{"formula": "L12 FePd3", "xc": "HISS", "remark": "doubtful: the run may have ended in a false, metastable or unconverged electronic or spin state", "net magnetisation per formula unit [Bohr magnetons]": 4.66}